First-principles data

When Pt2RhGa (Fmmm) is calculated with DFT (r2SCAN), the unscreened intraband plasma energy is 3.52 eV, the smallest principal Drude plasma energy ħω_p is 3.26 eV, the lowest-energy plasmon is 22.06 eV, the fraction of incident sunlight absorbed by an opaque specimen is 36 %, the daylight transmission at 10 nm thickness is 14 % and the width of the hyperbolic region is 0.00 eV. When D022 VPt3 (I4/mmm) is calculated with DFT (r2SCAN), the unscreened intraband plasma energy is 4.58 eV, the smallest principal Drude plasma energy ħω_p is 3.98 eV, the fraction of incident sunlight absorbed by an opaque specimen is 34 %, the daylight transmission at 10 nm thickness is 11 %, the width of the hyperbolic region is 0.00 eV and the mean imaginary part of the interband dielectric function from 800 to 2500 nm is 57. We ran DFT (r2SCAN) on Mn2ZnC (R3m) and found that its unscreened intraband plasma energy is 3.35 eV, its smallest principal Drude plasma energy ħω_p is 2.49 eV, its lowest-energy plasmon is 13.38 eV, its fraction of incident sunlight absorbed by an opaque specimen is 45 %, its daylight transmission at 10 nm thickness is 27 % and its width of the hyperbolic region is 0.00 eV. We ran DFT (r2SCAN) on BaIn2Sn3 (C2/m) and found that its unscreened intraband plasma energy is 3.91 eV, its smallest principal Drude plasma energy ħω_p is 3.36 eV, its lowest-energy plasmon is 11.22 eV, its localised surface plasmon Q factor (−ε_1/ε_2) for 633 nm light is 0.60, its fraction of incident sunlight absorbed by an opaque specimen is 29 % and its daylight transmission at 10 nm thickness is 16 %. When CaAu8In2 (C2/m) is calculated with DFT (r2SCAN), the unscreened intraband plasma energy is 5.66 eV, the smallest principal Drude plasma energy ħω_p is 5.01 eV, the localised surface plasmon Q factor (−ε_1/ε_2) for 633 nm light is 1.2, the fraction of incident sunlight absorbed by an opaque specimen is 23 %, the daylight transmission at 10 nm thickness is 25 % and the width of the hyperbolic region is 0.00 eV. We ran DFT (r2SCAN) on LaYMg2Ag4 (R-3m) and found that its unscreened intraband plasma energy is 4.59 eV, its smallest principal Drude plasma energy ħω_p is 3.89 eV, its lowest-energy plasmon is 10.79 eV, its localised surface plasmon Q factor (−ε_1/ε_2) for 633 nm light is 0.53, its fraction of incident sunlight absorbed by an opaque specimen is 37 % and its daylight transmission at 10 nm thickness is 39 %. When Nb5S4 (I4/m) is calculated with DFT (r2SCAN), the unscreened intraband plasma energy is 3.11 eV, the smallest principal Drude plasma energy ħω_p is 2.61 eV, the lowest-energy plasmon is 22.55 eV, the fraction of incident sunlight absorbed by an opaque specimen is 44 %, the daylight transmission at 10 nm thickness is 24 % and the width of the hyperbolic region is 0.00 eV. When MoRu7 (P-6m2) is calculated with DFT (r2SCAN), the unscreened intraband plasma energy is 6.18 eV, the smallest principal Drude plasma energy ħω_p is 5.93 eV, the lowest-energy plasmon is 10.85 eV, the fraction of incident sunlight absorbed by an opaque specimen is 29 %, the daylight transmission at 10 nm thickness is 7 % and the width of the hyperbolic region is 0.00 eV. We ran DFT (r2SCAN) on L12 LuPt3 (Pm-3m) and found that its unscreened intraband plasma energy is 5.02 eV, its lowest-energy plasmon is 13.75 eV, its fraction of incident sunlight absorbed by an opaque specimen is 44 %, its daylight transmission at 10 nm thickness is 14 % and its mean imaginary part of the interband dielectric function from 800 to 2500 nm is 19. When ScNi2In (P63/mmc) is calculated with DFT (r2SCAN), the unscreened intraband plasma energy is 3.87 eV, the smallest principal Drude plasma energy ħω_p is 3.37 eV, the lowest-energy plasmon is 13.66 eV, the fraction of incident sunlight absorbed by an opaque specimen is 47 %, the daylight transmission at 10 nm thickness is 29 % and the width of the hyperbolic region is 0.00 eV. We ran DFT (r2SCAN) on Sr2PdAuIn4 (Amm2) and found that its unscreened intraband plasma energy is 4.26 eV, its smallest principal Drude plasma energy ħω_p is 3.88 eV, its lowest-energy plasmon is 10.91 eV, its localised surface plasmon Q factor (−ε_1/ε_2) for 633 nm light is 0.00, its fraction of incident sunlight absorbed by an opaque specimen is 39 % and its daylight transmission at 10 nm thickness is 24 %. When ZrTaNi6 (P-6m2) is calculated with DFT (r2SCAN), the unscreened intraband plasma energy is 3.09 eV, the smallest principal Drude plasma energy ħω_p is 2.60 eV, the lowest-energy plasmon is 10.53 eV, the fraction of incident sunlight absorbed by an opaque specimen is 41 %, the daylight transmission at 10 nm thickness is 11 % and the width of the hyperbolic region is 0.08 eV.